First-principles data

Na5Li3S4 (space group Pm) by HSE06 hybrid DFT -> highest zone-centre vibration of the computed cell 441.2 cm⁻¹